Ag3PS4 (Pmn21), interstitial Ag by DFT-HSE06 → transition level above valence band (+1/-1) 1.70 eV, transition level below conduction band (+1/-1) 0.54 eV
Ni7GeAs2 (I4/mmm) by PBEsol+DMFT → computed band gap 0.00 eV
Ca$_5$Al$_9$ (R$\bar{3}$m) by isotropic Eliashberg theory in r2SCAN → superconducting temperature by isotropic Eliashberg theory 0.0 K
La$_2$AgAu (Pmc2$_1$) by DFT-r2SCAN → states at the Fermi level per eV per atom of its element (La 5d) 0.85, states at the Fermi level per eV per atom of its element (La 4f) 0.10, states at the Fermi level per eV per atom of its element (Ag 4d) 0.035, states at the Fermi level per eV per atom of its element (Au 5d) 0.046
Ag$_5$GaTe$_6$ (C2/m) by DFT-HSE06 → computed band gap with spin-orbit coupling 0.00 eV
Zr$_2$CO (C2/c) by DFT-r2SCAN → volume 12.6 Å³ per atom
Cd$_2$SnSF$_4$ (R$\bar{3}$m) by DFT-r2SCAN → bulk modulus 88 GPa
Sc2ZnAl3 (R-3m), -0.75% biaxial strain in the (0001) plane by DFT-r2SCAN → density of states within about 0.2 eV of the Fermi level 0.651 states/eV per atom, energy relative to the unstrained cell 1.352 meV/atom, mean in-plane stress, positive in tension -1.722 GPa
Zr3O (R-3c) by a learned potential, on slabs that it relaxed and DFT didn't → mean surface energy of the equilibrium shape, from slabs that a learned potential relaxed and DFT didn't 2.11 J/m², share of the equilibrium shape on its main form of face, from slabs that a learned potential relaxed and DFT didn't 54 %, flatness of the equilibrium shape, from slabs that a learned potential relaxed and DFT didn't 1, elongation of the equilibrium shape, from slabs that a learned potential relaxed and DFT didn't 1.05, sphericity of the equilibrium shape, from slabs that a learned potential relaxed and DFT didn't 0.97
Li2IrCl6 (R-3) by DFT-HSE06 → sizes of the largest moments within atomic spheres (Ir) 0.61 μB
chalcopyrite lithium gallium ditelluride by AMSET without the carriers' screening of phonons (r2SCAN's bands fitted to HSE06's, with spin-orbit coupling) → share of polar phonons in the pure crystal's scattering of electrons at 900 K 86 %, ratio of the best axis's peak power factor with electrons at 900 K by AMSET to the worst axis's at that doping 1.7, peak power factor with electrons at 900 K by AMSET along the best axis 17.0 μW/(cm K²), conductivity with 10¹⁹ electrons per cm³ at 900 K by AMSET 9 S/cm, mobility with 10¹⁹ electrons per cm³ at 900 K by AMSET 6 cm²/(V s)
saltonseaite (K$_3$NaMnCl$_6$), temp. 300 K by r2SCAN+U+rVV10 → frequency below which heat is carried (50%) 39 cm-1, frequency below which heat is carried (90%) 118 cm-1
Cu$_6$WSiS$_8$ (P6$_3$mc), temp. 300 K by DFT-r2SCAN → lattice thermal conductivity (a) 5.7 W/(m K), lattice thermal conductivity (b) 5.7 W/(m K), lattice thermal conductivity (c) 5.3 W/(m K)
V4Cr3Pt (P4/mmm) by DFT-r2SCAN → mean Bader basin volume (V) 10.9 Å³, mean Bader basin volume (Cr) 13.4 Å³, mean Bader basin volume (Pt) 21.9 Å³
P$_4$ON$_6$ (Pc) by DFT-r2SCAN → electron density of states mass 2.4 m_e, effective density of conduction states at 300 K 9.2e+19 per cm³, distance to the next conduction band 0.00 eV, hole mass 5.2 m_e, hole density of states mass 5.8 m_e, effective density of valence states at 300 K 3.5e+20 per cm³
SrYCuTe2Se (Cmcm) by r2SCAN+rVV10 → computed band gap 0.88 eV